{"formula": "ordered Hg0.5Zn0.5S", "sg": "Pmn21", "case": "sulfur self-interstitial (S_i)", "xc": "r2SCAN with HSE06 band edges", "ZPL position for electron capture by a center of charge +1 [eV]": 1.03, "dFC (electron capture, initial charge state +1) [eV]": 0.39, "average phonon energy for electron capture in charge state +1 [meV]": 33, "classical electron capture barrier for charge state +1 [eV]": 0.26, "luminescence band maximum for radiative capture of an electron by the defect with charge +1 [eV]": 0.64, "photoluminescence linewidth at room temperature for recombination of a conduction-band electron with the defect in charge state +1 [eV]": 0.36}